Simulation summary

Within PBEsol+DMFT, WRu2Pt (space group P4/mmm) is found to have an electronic heat capacity coefficient γ of 4.344 mJ/(mol K²). a LiZrRhSn(110) slab (space group F-43m) (film thickness 6.8 Å) was studied in PBEsol+DMFT, where its electronic heat capacity coefficient γ equals 5.044 mJ/(mol K²). La2Rh4PdAs3 (space group P-4m2) was studied in PBEsol+DMFT, where its electronic heat capacity coefficient γ equals 10.19 mJ/(mol K²). Within PBEsol+DMFT, cubic perovskite BaNbO3 (space group Pm-3m) is found to have an electronic heat capacity coefficient γ of 4.575 mJ/(mol K²). Within PBEsol+DMFT, ScRhPt2 (space group P4/mmm) is found to have an electronic heat capacity coefficient γ of 8.152 mJ/(mol K²). Within PBEsol+DMFT, NiCuSb2 (space group P-3m1) (ε_biax = -1% in the (11-20) plane) is found to have an electronic heat capacity coefficient γ of 3.984 mJ/(mol K²). HfTaNbC2 (space group Imm2) was studied in PBEsol+DMFT, where its electronic heat capacity coefficient γ equals 3.485 mJ/(mol K²). Within PBEsol+DMFT, Sr4Ir2CoPt (space group Pm) is found to have an electronic heat capacity coefficient γ of 60.544 mJ/(mol K²). MoIr2Co (space group Cmcm) was studied in PBEsol+DMFT, where its electronic heat capacity coefficient γ equals 11.788 mJ/(mol K²). Within PBEsol+DMFT, Ni2CoPb (space group F-43m) (on the lattice of Ni2CoSn) is found to have an electronic heat capacity coefficient γ of 9.204 mJ/(mol K²). Co2PtAl3 (space group P4/mmm) was studied in PBEsol+DMFT, where its electronic heat capacity coefficient γ equals 5.466 mJ/(mol K²). Within PBEsol+DMFT, Ni2H (space group P-3m1) is found to have an electronic heat capacity coefficient γ of 17.661 mJ/(mol K²).